Simulation summary

When ordered AlP0.4As0.4Sb0.2 (C2, #5) (at the lattice parameters of Ga5P2As2Sb) is calculated with r²SCAN, the Debye temperature (elastic) is 423.6 K.
We ran r²SCAN on Mo1 Nb6 Pt1 (Pm-3, #200) and found that its absorption cross section per unit volume of a small sphere in water from 400 to 700 nm is 11 μm²/μm³ and its absorption cross section per unit volume of a small sphere in water from 700 to 1350 nm is 2.8 μm²/μm³.
When Ga1 Pt1 Sc1 Zr1 (Amm2, #38) is calculated with r²SCAN, the reflectance at 450 nm is 46 %, the reflectance at 550 nm is 54 %, the reflectance at 633 nm is 55 % and the reflectance at 650 nm is 55 %.
We ran r²SCAN on Y2CrAuC (P4/mmm) and found that its magnetic moment at the Y site is -0.03 μB, its magnetic moment at the Cr site is 2.33 μB and its magnetic moment at the C site is -0.22 μB.
When YAgSn2S4 (P2/m) is calculated with GGA-PBEsol, the formation energy per atom is -0.84 eV/atom.
When B2 O4 Pd1 (I-42d, #122) is calculated with r²SCAN, the rms thermal displacement of Pd atoms parallel to c at 298 K is 0.055 Å, the Pd RMS displacement ⊥ c at 298 K is 0.054 Å, the rms thermal displacement of B atoms parallel to c at 298 K is 0.058 Å, the B RMS displacement ⊥ c at 298 K is 0.057 Å, the rms thermal displacement of O atoms parallel to c at 298 K is 0.063 Å and the O RMS displacement ⊥ c at 298 K is 0.060 Å.
When a F atom occupying a Te lattice site in Bi1 Sb1 Te3 (P2/m, #10) is calculated with the study of a defect in HSE06 (with r2SCAN+rVV10's lattice and size correction), the HSE06 acceptor ionisation energy of the defect, measured from the top of the valence band is 0.51 eV, the deepest defect energy level above the VBM or below the CBM, whichever is closer (DFT-HSE06) is 0.14 eV and the HSE06 fluorine donor ionization energy is 0.14 eV.
When CaY4ReIr2AlH24 (R3m) is calculated with r²SCAN, the density ρ is 5.06 g/cm^3, the decomposition energy (negative if stable) is 36 meV atom⁻¹ and the cohesive energy (E_coh) is 3.55 eV/atom.
We ran r²SCAN on Al3 Ge2 O14 Sb1 Sr3 (P321, #150) and found that its bulk-to-shear modulus ratio is 2.12, its longitudinal wave speed c_L is 6.23 km s⁻¹, its shear sound velocity is 3.35 km s⁻¹, its average sound velocity is 3.74 km s⁻¹, its Debye temperature (Θ_D) is 472 K and its minimum lattice thermal conductivity is 1.3 W/(m·K).
When Sr3Mn2O6 (R-3c) (at 600 K) is calculated with r2SCAN+U, the median free path ℓ of the phonons that carry heat is 14 nm, the median speed of heat-carrying phonons is 3.3 km s⁻¹ and the median lifetime of heat-carrying phonons is 3.4 ps.
We ran r2SCAN with HSE06 band edges on a Mg vacancy in ordered MgSiAs1.5P0.5 (C2, #5) and found that its acceptor ionization energy (0/-) is 0.52 eV, its trap depth E_c − E_t (0/-) is 1.31 eV, its trap level E_t − E_v (-/2-) is 0.65 eV and its trap depth E_c − E_t (-/2-) is 1.19 eV.
We ran HSE on the Ni 2p3/2 core level of wolframite-type NiMoO4 (P2/c) and found that its binding energy relative to the valence band maximum is 851.23 eV.